{"formula": "MgTa5C6", "sg": "C2/m, monoclinic", "xc": "r2SCAN meta-GGA", "resistivity–mean free path product along the worst axis [×10⁻¹⁶ Ω m²]": 15.4}
{"formula": "Ca2Ir4CuGe3", "sg": "P-4m2", "xc": "r2SCAN meta-GGA", "resistivity–mean free path product along the worst axis [×10⁻¹⁶ Ω m²]": 38.0}
{"formula": "Ba3InHf2O9", "sg": "P-3m1", "xc": "r2SCAN meta-GGA", "resistivity–mean free path product along the worst axis [×10⁻¹⁶ Ω m²]": 43.3, "transport spin polarization [%]": -100}
{"formula": "Y2Ag6Al", "sg": "P-3m1, trigonal", "xc": "r2SCAN meta-GGA", "resistivity–mean free path product along the worst axis [×10⁻¹⁶ Ω m²]": 19.8}
{"formula": "La5CuZn4", "sg": "P4/mmm, tetragonal", "xc": "r2SCAN meta-GGA", "resistivity–mean free path product along the worst axis [×10⁻¹⁶ Ω m²]": 19.1}
{"formula": "Ir2Si", "sg": "Pnma", "xc": "r2SCAN meta-GGA", "resistivity–mean free path product along the worst axis [×10⁻¹⁶ Ω m²]": 24.5}
{"formula": "Mg6Pd2Sn", "sg": "Immm, orthorhombic", "xc": "r2SCAN meta-GGA", "resistivity–mean free path product along the worst axis [×10⁻¹⁶ Ω m²]": 21.9}
{"formula": "Sc6GeAs3P2", "sg": "C2/m, monoclinic", "xc": "r2SCAN meta-GGA", "resistivity–mean free path product along the worst axis [×10⁻¹⁶ Ω m²]": 47.2}
{"formula": "Sc2CO", "sg": "C2/c, monoclinic", "xc": "r2SCAN meta-GGA", "resistivity–mean free path product along the worst axis [×10⁻¹⁶ Ω m²]": 373}
{"formula": "Sr3Fe2PtO9", "sg": "P-3m1, trigonal", "xc": "r²SCAN+U", "resistivity–mean free path product along the worst axis [×10⁻¹⁶ Ω m²]": 59.1, "transport spin polarization [%]": -16}
{"formula": "Y2Ir3PdSi4", "sg": "P-4m2, tetragonal", "xc": "r2SCAN meta-GGA", "resistivity–mean free path product along the worst axis [×10⁻¹⁶ Ω m²]": 47.7}
{"formula": "PrAgSb2", "sg": "P4/nmm, tetragonal", "xc": "r²SCAN+rVV10", "resistivity–mean free path product along the worst axis [×10⁻¹⁶ Ω m²]": 122}
{"formula": "YSc2Ga4", "sg": "Immm, orthorhombic", "xc": "r2SCAN meta-GGA", "resistivity–mean free path product along the worst axis [×10⁻¹⁶ Ω m²]": 29.1}
{"formula": "Sr3Au2Ge2", "sg": "C2/m, monoclinic", "xc": "r2SCAN meta-GGA", "resistivity–mean free path product along the worst axis [×10⁻¹⁶ Ω m²]": 78.8}
{"formula": "Sr2Ni2AsP", "sg": "P-6m2, hexagonal", "xc": "r2SCAN meta-GGA", "resistivity–mean free path product along the worst axis [×10⁻¹⁶ Ω m²]": 222, "transport spin polarization [%]": -5}
{"formula": "Er5Pt3", "sg": "P6_3/mcm, hexagonal", "xc": "r2SCAN meta-GGA", "resistivity–mean free path product along the worst axis [×10⁻¹⁶ Ω m²]": 27.3}
{"formula": "Ni8Pt2Si", "sg": "C2/m, monoclinic", "xc": "r2SCAN meta-GGA", "resistivity–mean free path product along the worst axis [×10⁻¹⁶ Ω m²]": 11.8, "transport spin polarization [%]": 59}
{"formula": "Mn2VSe6", "sg": "C2/m, monoclinic", "xc": "r²SCAN+rVV10", "resistivity–mean free path product along the worst axis [×10⁻¹⁶ Ω m²]": 118, "transport spin polarization [%]": 34}
{"formula": "MgCu3Ga3", "sg": "R-3", "xc": "r2SCAN meta-GGA", "resistivity–mean free path product along the worst axis [×10⁻¹⁶ Ω m²]": 17.9}
{"formula": "Sr2Pd3AuGa4", "sg": "P-4m2, tetragonal", "xc": "r2SCAN meta-GGA", "resistivity–mean free path product along the worst axis [×10⁻¹⁶ Ω m²]": 24.9}
{"formula": "NiCu2Al4", "sg": "I4/mmm, tetragonal", "xc": "r2SCAN meta-GGA", "resistivity–mean free path product along the worst axis [×10⁻¹⁶ Ω m²]": 12.4}
{"formula": "Ti12Sn3Bi", "sg": "Pmmm, orthorhombic", "xc": "r2SCAN meta-GGA", "resistivity–mean free path product along the worst axis [×10⁻¹⁶ Ω m²]": 23.1, "transport spin polarization [%]": 28}
{"formula": "TiTa5C4", "sg": "C2/m, monoclinic", "xc": "r2SCAN meta-GGA", "resistivity–mean free path product along the worst axis [×10⁻¹⁶ Ω m²]": 35.8}
{"formula": "MnCr2VTe6", "sg": "R3", "xc": "r²SCAN+rVV10", "resistivity–mean free path product along the worst axis [×10⁻¹⁶ Ω m²]": 57.5, "transport spin polarization [%]": 59}
{"formula": "WNiSi", "sg": "Pnma, orthorhombic", "xc": "r2SCAN meta-GGA", "resistivity–mean free path product along the worst axis [×10⁻¹⁶ Ω m²]": 53.8}
{"formula": "Y4Ni6Al23", "sg": "C2/m, monoclinic", "xc": "r2SCAN meta-GGA", "resistivity–mean free path product along the worst axis [×10⁻¹⁶ Ω m²]": 43.8}
{"formula": "HfNb2C2", "sg": "Immm, orthorhombic", "xc": "r2SCAN meta-GGA", "resistivity–mean free path product along the worst axis [×10⁻¹⁶ Ω m²]": 43.1}
{"formula": "VAu6Zn", "sg": "P4/mmm", "xc": "r2SCAN meta-GGA", "resistivity–mean free path product along the worst axis [×10⁻¹⁶ Ω m²]": 28.7}
{"formula": "La2Y3Co2", "sg": "C2/m, monoclinic", "xc": "r2SCAN meta-GGA", "resistivity–mean free path product along the worst axis [×10⁻¹⁶ Ω m²]": 29.8, "transport spin polarization [%]": -18}
{"formula": "Ba2PtIn6", "sg": "P-3m1", "xc": "r2SCAN meta-GGA", "resistivity–mean free path product along the worst axis [×10⁻¹⁶ Ω m²]": 22.1}
{"formula": "LaInAs", "sg": "P4/nmm", "xc": "r²SCAN+rVV10", "resistivity–mean free path product along the worst axis [×10⁻¹⁶ Ω m²]": 71.5}
{"formula": "Au8Zn5Ga", "sg": "I-4, tetragonal", "xc": "r2SCAN meta-GGA", "resistivity–mean free path product along the worst axis [×10⁻¹⁶ Ω m²]": 13.0}